Computed values

Formula & Space group & Theory & L* & a* coordinate in CIELAB color space & b* & Chroma in the CIE L*a*b* colour space \\
\hline
Cu$_{2}$PtSc & Pmmn & r²SCAN & 75 & 0.00 & -4 & 4 \\